Ga2 O4 Sn1 (Ama2, no. 40), conduction electrons by HSE06 + SOC → Seebeck coefficient α for a doping density of 1e+18/cm³ at 900 K -739 μV K⁻¹, Seebeck coefficient α for a doping density of 1e+19/cm³ at 900 K -541 μV K⁻¹, Seebeck coefficient α for a doping density of 1e+20/cm³ at 900 K -344 μV K⁻¹, Seebeck coefficient α for a doping density of 1e+21/cm³ at 900 K -156 μV K⁻¹